Si$_{7}$Ge$_{2}$Sn$_{5}$ (space group R3m), -2.4% biaxial strain in the (10-10) plane | GGA-PBEsol | strain energy: 12.65 meV per atom | average of the two in-plane principal stresses (tension taken as positive): -3.358 GPa
TiCoCu (space group I4mm), +2.4% biaxial strain in the (001) plane | GGA-PBEsol (remark: doubtful) | strain energy: 10.42 meV per atom
CaIn$_{2}$PbBr$_{6}$ (space group R3), +3% uniaxial strain along [0001] | GGA-PBEsol | strain energy: 0.863 meV per atom | longitudinal stress in uniaxial tension (+) or compression (−): 0.266 GPa
Al$_{3}$NPAs (space group P3m1), +1% uniaxial strain along [1-100] | vdW-DF2 | strain energy: -0.198 meV per atom | longitudinal stress in uniaxial tension (+) or compression (−): -0.535 GPa
CaO, -1.6% biaxial strain in the (111) plane | N12 | strain energy: 6.080 meV per atom | average of the two in-plane principal stresses (tension taken as positive): -4.206 GPa
Mg2HgZn2Se5 (space group R3m), +1% uniaxial strain along [11-20] | PET-OMat-S+D3(BJ) (machine-learned potential) | strain energy: 0.392 meV per atom | longitudinal stress in uniaxial tension (+) or compression (−): 0.493 GPa
Au$_{2}$ZnSiS$_{4}$ (space group Pmn2$_{1}$), -3.6% biaxial strain in the (001) plane | PET-OMAD-S+D3(BJ) (machine-learned potential) (remark: doubtful: it relaxed to a cell whose proportions differ from the given one's by over 8%) | strain energy: 14.56 meV per atom | average of the two in-plane principal stresses (tension taken as positive): -3.087 GPa
3R graphite (C), +1% uniaxial strain along [11-20] | DFT-LDA | strain energy: 2.574 meV per atom | longitudinal stress in uniaxial tension (+) or compression (−): 10.38 GPa
wurtzite MgTe (space group P6$_{3}$mc), -1% uniaxial strain along [11-20] | r²SCAN | strain energy: 0.400 meV per atom | longitudinal stress in uniaxial tension (+) or compression (−): -0.379 GPa
PbSn$_{2}$Se$_{3}$ (space group Immm), +2.25% biaxial strain in the (001) plane, other dimensions held | PET-OMat-S (machine-learned potential) | strain energy: 9.068 meV per atom | average of the two in-plane principal stresses (tension taken as positive): 2.133 GPa
Cu2Bi2O2SSe (space group P4mm), +2.4% uniaxial strain along [001], other dimensions held | MACE-MPA-0+D3(BJ) (machine-learned potential) | strain energy: 3.036 meV per atom | longitudinal stress in uniaxial tension (+) or compression (−): 2.382 GPa
CuAg5 (space group Cmmm), +1.5% biaxial strain in the (001) plane | GGA-PBEsol | strain energy: 1.540 meV per atom | average of the two in-plane principal stresses (tension taken as positive): 0.851 GPa